When triclinic GaCr$_3$S$_5$ (P1) is calculated with r²SCAN, the elastic constant C$_{45}$ is -0.4 GPa, the elastic constant C$_{46}$ is -0.9 GPa and the elastic constant C$_{56}$ is 3.4 GPa.

We ran r²SCAN on rhombohedral Ag$_3$Mn$_3$TiS$_8$ (R$\bar{3}$m) and found that its elastic constant C$_{11}$ is 120 GPa, its elastic constant C$_{12}$ is 51.7 GPa, its elastic constant C$_{13}$ is 54.4 GPa, its elastic constant C$_{33}$ is 91.8 GPa, its elastic constant C$_{44}$ is 7.3 GPa and its elastic constant C$_{14}$ is -10.6 GPa.

We ran r2SCAN+rVV10 on triclinic Cu$_2$Se$_3$O$_6$ (P$\bar{1}$) and found that its elastic constant C$_{11}$ is 49.4 GPa, its elastic constant C$_{12}$ is 22.3 GPa, its elastic constant C$_{13}$ is 23.5 GPa, its elastic constant C$_{22}$ is 33.2 GPa, its elastic constant C$_{23}$ is 11.6 GPa and its elastic constant C$_{33}$ is 64.6 GPa.

We ran r²SCAN on Sc3Zn11 (Immm) and found that its elastic constant C$_{11}$ is 163 GPa, its elastic constant C$_{12}$ is 78.5 GPa, its elastic constant C$_{13}$ is 48.9 GPa, its elastic constant C$_{22}$ is 102 GPa, its elastic constant C$_{23}$ is 87.8 GPa and its elastic constant C$_{33}$ is 137 GPa.

We ran r²SCAN on Sr2Al(CO3)F5 (P21/c) and found that its elastic constant C$_{46}$ is 2.1 GPa.

When monoclinic Cr$_2$V$_4$O$_{13}$ (P2$_1$/c) is calculated with r2SCAN+U, the elastic constant C$_{11}$ is 92.4 GPa, the elastic constant C$_{12}$ is 38.6 GPa, the elastic constant C$_{13}$ is 15.9 GPa, the elastic constant C$_{22}$ is 119 GPa, the elastic constant C$_{23}$ is 38.8 GPa and the elastic constant C$_{33}$ is 118 GPa.

When monoclinic Mg$_4$Pt$_2$In$_5$ (P2/m) is calculated with r²SCAN, the elastic constant C$_{46}$ is 3.5 GPa.

When monoclinic Na$_3$NpO$_4$(OH)$_2$·2H$_2$O (P2$_1$/c) is calculated with r²SCAN, the elastic constant C$_{11}$ is 68.3 GPa, the elastic constant C$_{12}$ is 21.3 GPa, the elastic constant C$_{13}$ is 24.6 GPa, the elastic constant C$_{22}$ is 67.9 GPa, the elastic constant C$_{23}$ is 18.9 GPa and the elastic constant C$_{33}$ is 67.2 GPa.

When Al(TeO3)F (P21/c) is calculated with r²SCAN, the elastic constant C$_{44}$ is 68.6 GPa, the elastic constant C$_{55}$ is 71.5 GPa, the elastic constant C$_{66}$ is 48.4 GPa, the elastic constant C$_{15}$ is -2.4 GPa, the elastic constant C$_{25}$ is 12.9 GPa and the elastic constant C$_{35}$ is 1.9 GPa.

When triclinic C$_{24}$H$_{19}$NO$_5$S (P1) is calculated with r2SCAN+rVV10, the elastic constant C$_{45}$ is 3.0 GPa, the elastic constant C$_{46}$ is -1.7 GPa and the elastic constant C$_{56}$ is -2.8 GPa.

When monoclinic MgZnAl$_3$ (P2$_1$/m) is calculated with r²SCAN, the elastic constant C$_{46}$ is 0.4 GPa.

When rhombohedral SrRh$_2$IrGa$_4$ (R$\bar{3}$m) is calculated with r²SCAN, the elastic constant C$_{11}$ is 220 GPa, the elastic constant C$_{12}$ is 88.6 GPa, the elastic constant C$_{13}$ is 50.0 GPa, the elastic constant C$_{33}$ is 128 GPa, the elastic constant C$_{44}$ is 51.5 GPa and the elastic constant C$_{14}$ is -20.8 GPa.

We ran r2SCAN+rVV10 on monoclinic C$_6$H$_5$N$_5$ (Cc) and found that its elastic constant C$_{11}$ is 17.2 GPa, its elastic constant C$_{12}$ is 12.2 GPa, its elastic constant C$_{13}$ is 13.4 GPa, its elastic constant C$_{22}$ is 54.5 GPa, its elastic constant C$_{23}$ is 36.8 GPa and its elastic constant C$_{33}$ is 47.4 GPa.

When Sb3Se4 (C2/m) is calculated with r2SCAN+rVV10, the elastic constant C$_{11}$ is 51.8 GPa, the elastic constant C$_{12}$ is 28.4 GPa, the elastic constant C$_{13}$ is 14.2 GPa, the elastic constant C$_{22}$ is 86.8 GPa, the elastic constant C$_{23}$ is 27.5 GPa and the elastic constant C$_{33}$ is 35.3 GPa.

When monoclinic CuF$_2$ (P2$_1$/c) is calculated with r²SCAN, the elastic constant C$_{11}$ is 110 GPa, the elastic constant C$_{12}$ is 66.7 GPa, the elastic constant C$_{13}$ is 74.0 GPa, the elastic constant C$_{22}$ is 108 GPa, the elastic constant C$_{23}$ is 81.6 GPa and the elastic constant C$_{33}$ is 127 GPa.

We ran r2SCAN and PBEsol+U on In3CrS6 (R3) and found that its elastic constant C$_{11}$ is 144 GPa, its elastic constant C$_{12}$ is 71.3 GPa, its elastic constant C$_{13}$ is 57.0 GPa, its elastic constant C$_{33}$ is 126 GPa, its elastic constant C$_{44}$ is 30.3 GPa and its elastic constant C$_{14}$ is 1.6 GPa.

We ran r²SCAN on Y3PtN (Cmcm) and found that its elastic constant C$_{11}$ is 175 GPa, its elastic constant C$_{12}$ is 71.2 GPa, its elastic constant C$_{13}$ is 73.1 GPa, its elastic constant C$_{22}$ is 172 GPa, its elastic constant C$_{23}$ is 73.4 GPa and its elastic constant C$_{33}$ is 153 GPa.

We ran r²SCAN on Al8O5(BO4)(BO3)3 (C2/m) and found that its elastic constant C$_{46}$ is 2.6 GPa.

We ran r²SCAN on VNi12Ge3 (P4/mmm) and found that its elastic constant C$_{11}$ is 325 GPa, its elastic constant C$_{12}$ is 166 GPa, its elastic constant C$_{13}$ is 171 GPa, its elastic constant C$_{33}$ is 314 GPa, its elastic constant C$_{44}$ is 123 GPa and its elastic constant C$_{66}$ is 127 GPa.

We ran r²SCAN on orthorhombic CaPtGe (Imm2) and found that its elastic constant C$_{11}$ is 184 GPa, its elastic constant C$_{12}$ is 53.4 GPa, its elastic constant C$_{13}$ is 102 GPa, its elastic constant C$_{22}$ is 123 GPa, its elastic constant C$_{23}$ is 54.1 GPa and its elastic constant C$_{33}$ is 164 GPa.

When Cs3Co(NO2)6 (Fm-3) is calculated with r2SCAN+U, the elastic constant C$_{11}$ is 43.4 GPa, the elastic constant C$_{12}$ is 9.0 GPa and the elastic constant C$_{44}$ is 7.6 GPa.

We ran r²SCAN on triclinic Cu$_4$O(PO$_4$)$_2$ (P$\bar{1}$) and found that its elastic constant C$_{45}$ is 0.9 GPa, its elastic constant C$_{46}$ is -1.3 GPa and its elastic constant C$_{56}$ is -5.0 GPa.

When orthorhombic SnO (Pca2$_1$) is calculated with r2SCAN+rVV10 and r2SCAN, the elastic constant C$_{11}$ is 55.6 GPa, the elastic constant C$_{12}$ is 4.9 GPa, the elastic constant C$_{13}$ is 2.4 GPa, the elastic constant C$_{22}$ is 31.9 GPa, the elastic constant C$_{23}$ is 14.4 GPa and the elastic constant C$_{33}$ is 49.9 GPa.

When orthorhombic CaY$_5$Rh$_6$ (Immm) is calculated with r²SCAN, the elastic constant C$_{44}$ is 38.0 GPa, the elastic constant C$_{55}$ is 40.8 GPa and the elastic constant C$_{66}$ is 37.4 GPa.

We ran r²SCAN on cubic PdAg$_7$ (Fm$\bar{3}$m) and found that its elastic constant C$_{11}$ is 139 GPa, its elastic constant C$_{12}$ is 99.5 GPa and its elastic constant C$_{44}$ is 51.2 GPa.

When Ag2CuSiS4 (I-4) is calculated with r²SCAN, the elastic constant C$_{11}$ is 88.0 GPa, the elastic constant C$_{12}$ is 69.8 GPa, the elastic constant C$_{13}$ is 61.7 GPa, the elastic constant C$_{33}$ is 82.2 GPa, the elastic constant C$_{44}$ is 21.0 GPa and the elastic constant C$_{66}$ is 27.1 GPa.

We ran r²SCAN on SmRh (Pm-3m) and found that its elastic constant C$_{11}$ is 135 GPa, its elastic constant C$_{12}$ is 97.0 GPa and its elastic constant C$_{44}$ is 27.1 GPa.

We ran r2SCAN+rVV10 on orthorhombic ordered InSb$_{0.75}$P$_{0.25}$ (Pmm2) and found that its elastic constant C$_{44}$ is 31.9 GPa, its elastic constant C$_{55}$ is 32.0 GPa and its elastic constant C$_{66}$ is 16.2 GPa.

When hexagonal TbMn$_6$Ge$_6$ (P6/mmm) is calculated with r²SCAN, the elastic constant C$_{11}$ is 263 GPa, the elastic constant C$_{12}$ is 64.7 GPa, the elastic constant C$_{13}$ is 56.3 GPa, the elastic constant C$_{33}$ is 318 GPa and the elastic constant C$_{44}$ is 83.0 GPa.

When rhombohedral V$_5$Ga$_2$C$_3$ (R$\bar{3}$m) is calculated with r²SCAN, the elastic constant C$_{11}$ is 387 GPa, the elastic constant C$_{12}$ is 87.9 GPa, the elastic constant C$_{13}$ is 134 GPa, the elastic constant C$_{33}$ is 352 GPa, the elastic constant C$_{44}$ is 158 GPa and the elastic constant C$_{14}$ is -0.1 GPa.

When orthorhombic Ca$_4$PNSe (Cmcm) is calculated with r²SCAN, the elastic constant C$_{44}$ is 36.9 GPa, the elastic constant C$_{55}$ is 60.7 GPa and the elastic constant C$_{66}$ is 37.9 GPa.

When monoclinic C$_2$H$_6$MgO$_6$ (P2$_1$/c) is calculated with r2SCAN+rVV10, the elastic constant C$_{11}$ is 53.3 GPa, the elastic constant C$_{12}$ is 21.0 GPa, the elastic constant C$_{13}$ is 26.6 GPa, the elastic constant C$_{22}$ is 33.2 GPa, the elastic constant C$_{23}$ is 22.4 GPa and the elastic constant C$_{33}$ is 51.1 GPa.